Calculated properties

[HSE06+D3(BJ)] Sr4Te2BrCl3 (Cm): cell volume = 627.0 Å³, number of atoms in the cell = 20
[r2SCAN] ScCuAl2 (Cmcm, #63): volume of the unit cell (16 atoms) = 260.3 Å³